## La2ZrCo in #62
r²SCAN results
magnetic moment: 0.00 μB per atom

## CuCoP2O7 in #5, at 4 GPa
r²SCAN results
remark: doubtful
magnetic moment: 0.36 μB per atom

## spinel FeCr2S4 in #227
rVV10 results
magnetic moment: 0.29 μB per atom
measured: saturation moment per atom = 0.214 μB (spinel)

## infinite-layer CaFeO2 in #123
r2SCAN+SOC results
magnetic moment: 0.89 μB per atom

## Ti3Ta2C4 in C2/m
r²SCAN results
magnetic moment: 0.00 μB per atom

## TiTaFe4 in #216
r²SCAN results
magnetic moment: 1.20 μB per atom

## FeP3 in #204
r²SCAN results
magnetic moment: 0.23 μB per atom

## UWB4 in Cmmm
HSE06 results
remark: doubtful
magnetic moment: 0.28 μB per atom